DFT (LDA) run on Au2 Ca2 Pb1 (space group P4/mbm, no. 127) finished: volume of the unit cell = 233.3 Å³, number of atoms in the cell = 10
DFT (r2SCAN) run on ScF3 (space group Pm-3m) finished: unit cell volume = 66.01 Å³, number of formula units Z = 1
DFT (PBEsol) run on Ag2 B1 Zn6 (space group Fm3̄m, no. 225) finished: volume of the unit cell = 511.7 Å³, number of formula units Z = 4
revTPSS run on B2 YMg finished: volume of the unit cell (Z = 1) = 54.16 Å³, volume per atom = 27.08 Å³